Simulation summary

HfZrO<sub>4</sub> in P-4m2
functional: DFT-r2SCAN
magnetization M: 0.00 μB/atom

Co6NiPt12 in R-3
functional: DFT-r2SCAN
magnetization M: 0.92 μB/atom

NaTl<sub>2</sub>PuCl<sub>6</sub> in P2<sub>1</sub>/c
functional: r2SCAN+U
magnetization M: 0.50 μB/atom